Computed values

According to Boltzmann equation in PET-MAD, on a structure that the potential relaxed and DFT didn't, trigonal LaMg₂VN₄ (space group P3₁21) (temperature: 300) has a mean lattice thermal conductivity at 300 K by the Boltzmann equation in a learned potential of 2.33 W/(m K), a lattice thermal conductivity in its best direction at 300 K by the Boltzmann equation in a learned potential of 2.47 W/(m K), a lattice thermal conductivity in its worst direction at 300 K by the Boltzmann equation in a learned potential of 2.26 W/(m K), a ratio of the best direction's lattice thermal conductivity to the worst's at 300 K by the Boltzmann equation in a learned potential of 1.09, a mean lattice thermal conductivity with one isotope of each element at 300 K by the Boltzmann equation in a learned potential of 2.37 W/(m K) and a mean width of the phonons, as a share of their frequency, at 300 K by the Boltzmann equation in a learned potential of 2.41 %.